## Ca3Pt2Au (Cmmm)
r2SCAN results
⟨q$_{Bader}$⟩(Ca): 1.38 e
⟨q$_{Bader}$⟩(Pt): -1.49 e
⟨q$_{Bader}$⟩(Au): -1.16 e